First-principles data

Compound	Symmetry	Method	Result
Rb4Bi5Te10	R-3m, No. 166	DFT-r2SCAN	unit-cell volume (hexagonal axes) 2196 Å³; number of atoms in the cell 57; volume per atom 38.53 Å³
Heusler Pd2ZrIn	-	r2SCAN0	cell volume V 281.1 Å³; number of atoms in the cell 16
Mg2Cd2P2BrCl	C2, No. 5	DFT-PBE	unit-cell volume 461.9 Å³; number of atoms in the cell 16
NiGe(BO3)2	R-3, No. 148	DFT-HSE06	unit-cell volume (hexagonal axes) 257.1 Å³; number of formula units Z 3; volume per atom 8.570 Å³
ordered Mg0.25Zn0.75O	Cm, No. 8	PET-MAD-S 1.6 (machine-learned potential)	cell volume V (16 atoms) 188.9 Å³; volume per atom 11.80 Å³
CdSnTe3	R3m, No. 160	DFT-PBE	cell volume V (hexagonal axes) 463.1 Å³; number of formula units Z 3
HfZr2	P-62m, No. 189	PET-OMat-S (machine-learned potential)	cell volume V 138.4 Å³; number of atoms in the cell 6
AgTlS	P-6m2, No. 187	N12	unit cell volume 71.92 Å³; number of formula units Z 1
manganese diboride	Pbam, No. 55	DFT-r2SCAN	unit cell volume (Z = 8) 204.0 Å³
ZrGeO4	I41/a	PBEsol, at 300 K with vibrations, on the crystal relaxed again in that	unit cell volume 251.8 Å³; number of atoms in the cell 24; volume per atom 10.49 Å³
HfTi2V2N5	I4/mmm, No. 139	DFT-r2SCAN	unit cell volume (20 atoms) 193.9 Å³; volume per atom 9.693 Å³
Sc6As2Se3S	C2, No. 5	DFT-r2SCAN	unit cell volume 479.8 Å³; number of formula units Z 2